Calculated properties

DFT (PBEsol) run on Cl2 Cu1 N1 Na4 (space group #71) finished: K_0 = 32 GPa